Computed values

- Fe3B2 in P4/mbm: PET-OMat-S (machine-learned potential) V/N 9 Å³ per atom
- LiSr2(CN2)Br3 in Fd-3m, N vacancy: DD-RSH-CAM (+/0) donor level above the valence band 5.33 eV, (+/0) donor level below the conduction band 1.38 eV, (0/-) acceptor level above the valence band 5.66 eV, (0/-) acceptor level below the conduction band 1.05 eV, (-/2-) double acceptor level above the valence band 6.13 eV, (-/2-) double acceptor level below the conduction band 0.58 eV